DFT results

formula; symmetry; theory; result
Sr2PtZn; #38; r2SCAN meta-GGA; "distance to the convex hull 6 meV/atom; cohesive energy E_c 3.32 eV/atom; N(E_F) 0.51 per eV per atom; bare electronic specific heat coefficient γ 4.84 mJ/(mol K²); D_calc 6.33 g/cm³; formation energy per atom including spin-orbit coupling -0.607 eV/atom"
CuMn2O6; #162; r²SCAN+U+rVV10; "distance to the convex hull 223 meV/atom; N(E_F) 0.21 per eV per atom; bare electronic specific heat coefficient γ 4.41 mJ/(mol K²); D_calc 4.94 g/cm³"
LaMg4; #87; r2SCAN meta-GGA; "distance to the convex hull 66 meV/atom; cohesive energy E_c 2.22 eV/atom; N(E_F) 0.46 per eV per atom; bare electronic specific heat coefficient γ 5.45 mJ/(mol K²); D_calc 2.98 g/cm³"
Sr2CuSi3; Fmmm; r2SCAN meta-GGA; "distance to the convex hull 0.0 meV/atom; cohesive energy E_c 4.13 eV/atom; N(E_F) 0.13 per eV per atom; bare electronic specific heat coefficient γ 1.80 mJ/(mol K²); D_calc 3.96 g/cm³"
TiPdCu; #62; r2SCAN meta-GGA; "distance to the convex hull 0.0 meV/atom; cohesive energy E_c 4.68 eV/atom; N(E_F) 0.44 per eV per atom; bare electronic specific heat coefficient γ 3.09 mJ/(mol K²); D_calc 8.49 g/cm³"
EuAcS2; P4/mmm; r²SCAN+rVV10; "distance to the convex hull 12 meV/atom; cohesive energy E_c 5.50 eV/atom; N(E_F) 0.31 per eV per atom; bare electronic specific heat coefficient γ 2.96 mJ/(mol K²); D_calc 6.89 g/cm³; formation energy per atom including spin-orbit coupling -2.396 eV/atom"
Hf2TiNi2Rh2As4; Pm; r2SCAN meta-GGA; "distance to the convex hull 48 meV/atom; cohesive energy E_c 5.29 eV/atom; N(E_F) 0.59 per eV per atom; bare electronic specific heat coefficient γ 15.4 mJ/(mol K²); D_calc 9.66 g/cm³; formation energy per atom including spin-orbit coupling -0.832 eV/atom"
HfCoPd2; #123; r2SCAN meta-GGA; "distance to the convex hull 134 meV/atom; cohesive energy E_c 5.36 eV/atom; N(E_F) 0.32 per eV per atom; bare electronic specific heat coefficient γ 3.04 mJ/(mol K²); D_calc 12.55 g/cm³; formation energy per atom including spin-orbit coupling -0.536 eV/atom"